DFT results

Task: estimate the r2SCAN meta-GGA result for lithium niobite (LiNbO2).
Answer: average self-force constant of Li 48 N/m, average self-force constant of Nb 548 N/m and average self-force constant of O 214 N/m

Q: What does r²SCAN+SOC give for the (11-20) face of rhombohedral magnesium zirconium trioxide (MgZrO3) (No. 148) (d_slab = 8.0 Å)?
A: The surface electron affinity is 2.5 eV.